DFT results

compound & space group & theory & result \\
\hline
TiGe3O8 & C2/m & rigid-ion Morse (force field) & cell volume 231.8 Å³; number of formula units Z 2 \\
trigonal NiCo2 & No. 164 & r2SCAN & cell volume 31.85 Å³; number of atoms in the cell 3 \\
trigonal YLu2N3 & No. 164 & r2SCAN & cell volume (Z = 1) 82.44 Å³ \\
monoclinic GaCa2SbO6 & No. 14 & r2SCAN & cell volume (Z = 2) 228.8 Å³ \\
rhombohedral titanium & No. 166 & GFN1-xTB (tight binding) & cell volume (hexagonal axes) 164.8 Å³; number of atoms in the cell 9; volume per atom 18.32 Å³ \\
cubic SbNa3 & - & PBE+D3(BJ) & cell volume 398.6 Å³; number of atoms in the cell 16 \\
hexagonal ZrWS2Te2 & No. 187 & r2SCAN+rVV10 & cell volume (Z = 1) 135.8 Å³ \\
monoclinic Sn3Se5 & No. 12 & r2SCAN+rVV10 & cell volume (32 atoms) 857.9 Å³ \\
orthorhombic ThMgS3 & No. 63 & PBEsol & cell volume (20 atoms) 415.2 Å³ \\
SrZnO & P4/nmm & r2SCAN & cell volume (Z = 16) 789.1 Å³ \\
ζ-Fe2N-type tungsten hemicarbide & - & r2SCAN & cell volume (12 atoms) 149.3 Å³ \\
monoclinic InCuSeS & No. 9 & r2SCAN & cell volume 365.1 Å³; number of atoms in the cell 16 \\
Ga2Al2Te5Se & P1 & PBEsol & cell volume 296.7 Å³; number of atoms in the cell 10; volume per atom 29.67 Å³ \\
hexagonal AuLuO2 & No. 194 & r2SCAN+rVV10 & cell volume (Z = 2) 123.4 Å³; volume per atom 15.42 Å³ \\
rhombohedral zinc hexafluorostannate & No. 148 & r2SCAN & cell volume (hexagonal axes) 318.7 Å³; number of formula units Z 3; volume per atom 13.28 Å³ \\
B2 RuTi & - & rVV10 & cell volume 29.76 Å³; number of atoms in the cell 2 \\
CaAg2GeS4 & I222 & r2SCAN & cell volume (16 atoms) 350.1 Å³ \\
cubic AgTi & No. 221 & r2SCAN-L & cell volume 35.41 Å³; number of formula units Z 1 \\
orthorhombic ZnCdTe2 & No. 26 & r2SCAN & cell volume 254.4 Å³; number of formula units Z 2; volume per atom 31.80 Å³ \\
monoclinic Ti3WC4 & No. 12 & PBEsol & cell volume (16 atoms) 159.4 Å³ \\
monoclinic Sn2Hf2Se3S5 & No. 8 & HSE06+D3(BJ) & cell volume (24 atoms) 546.4 Å³ \\
LuOs2B2 & Fddd & r2SCAN & cell volume (Z = 8) 568.0 Å³; volume per atom 14.20 Å³ \\
monoclinic Np2NaF8 & No. 12 & r2SCAN+U & cell volume 279.2 Å³; number of formula units Z 2; volume per atom 12.69 Å³ \\
cubic Pt3Li2B & No. 212 & LDA & cell volume (Z = 4) 301.0 Å³; volume per atom 12.54 Å³ \\
α-elemental tin & No. 227 & MACE-MPA-0 (machine-learned potential) & cell volume (8 atoms) 286.4 Å³ \\
tetragonal La8As4SbP3 & No. 139 & r2SCAN & cell volume (32 atoms) 950.7 Å³ \\
rhombohedral Cu3AgPt & No. 160 & PBE & cell volume (hexagonal axes, Z = 3) 210.9 Å³ \\
tetragonal TlInSe2 & I4/mcm & HSE06 & cell volume 462.4 Å³; number of atoms in the cell 16 \\
monoclinic MnLa2Tl3S6 & No. 12 & r2SCAN+rVV10 & cell volume 626.6 Å³; number of formula units Z 2; volume per atom 26.11 Å³ \\
tetragonal Rh2CaSb2 & No. 129 & r2SCAN & cell volume (Z = 2) 212.9 Å³ \\
tetragonal Co2Ru10Mo3Ta & No. 139 & r2SCAN & cell volume 440.1 Å³; number of formula units Z 2; volume per atom 13.75 Å³ \\
rhombohedral elemental bismuth & - & PBE & cell volume (hexagonal axes, 6 atoms) 220.5 Å³; volume per atom 36.75 Å³ \\